First-principles data

DFT (r2SCAN) run on Si(001)/SiO2 interface with interstitial K, graded model, incorporated dose: 0.42x10^14 at/cm2 (remark: includes band bending; an idealized interface; this method failed its lab check) finished: dopant-induced potential step at the SiO2/Si interface (positive when SiO2 bands rise relative to Si) = -1.05 eV